Calculated properties

At the r2SCAN+rVV10 level, B2As4O9 in R3 shows a cell volume (hexagonal axes, Z = 3) of 681.8 Å³ and a volume per atom of 15.15 Å³. At the r²SCAN level, AuSi4Sb2 in C2/m shows a cell volume (14 atoms) of 304.2 Å³. According to PET-MAD-S 1.6 (machine-learned potential), rock-salt SrTe has a cell volume of 299.4 Å³ and a number of formula units Z of 4. At the PET-MAD-S 1.6 (machine-learned potential) level, SnSi2C3 in Imm2 shows a cell volume (12 atoms) of 144.9 Å³. At the PBEsol level, Ti3Ni2Pt2Bi4 in C2 shows a cell volume of 458.4 Å³ and a number of formula units Z of 2. According to r²SCAN, ordered Ga0.25Al0.75Sb in P3m1 has a cell volume of 234.5 Å³ and a number of atoms in the cell of 8. At the PBE level, CuInO in Cmme shows a cell volume (12 atoms) of 224.8 Å³. According to OFR2, L21 SnHfRu2 has a cell volume (Z = 4) of 259.2 Å³ and a volume per atom of 16.20 Å³. At the r²SCAN level, Al4CuRu in P4/mmm shows a cell volume (Z = 1) of 97.72 Å³ and a volume per atom of 16.29 Å³. According to PBEsol, InAl2P3 in P3m1 has a cell volume (6 atoms) of 132.1 Å³. At the r²SCAN level, MoVH4 in P4/mmm shows a cell volume of 41.04 Å³ and a number of formula units Z of 1. According to r²SCAN, IrMg3O6 in R3 has a cell volume (hexagonal axes) of 313.2 Å³ and a number of atoms in the cell of 30.